Computed values

a film of cubic Au (111) on hexagonal Sr3GaN3 (0001) was studied in r2SCAN+rVV10 (remark: this method failed a lab check: work of separation), where its interface separation energy equals 1.32 J m-2.